Compound & Space group & Theory & Conventional cell volume [Å³] & Number of atoms in the cell \\
\hline
PbSiGe6 & Amm2 & DFT (PBE) & 409.3 & 16 \\